Computed values

| formula | space group | system | method | (−/0) charge transition level above the VBM [eV] | (−/0) charge transition level below the CBM [eV] |
|---|---|---|---|---|---|
| Zn4SeS3 | R3m | N on S's site, site 3a at 0 0 0.56 | r²SCAN with HSE06 band edges | 0.13 | 2.59 |